Computed values

Compound; Space group; Theory; Remark; Result
Ca2LiPt2; Immm; GGA-PBEsol; -; magnetic moment 0.00 μB/formula unit
F4Fe2O; P-1; r2SCAN+U; -; total moment μ_tot 0.00 μB per formula unit
MnPt4Ta2V; Cmmm; HSE06 hybrid DFT; another spin order may be lower; total magnetic moment 4.25 μB/formula unit
Cd2Na2O5Zr; P-1; HSE06 hybrid DFT; -; magnetic moment 0.00 μB/formula unit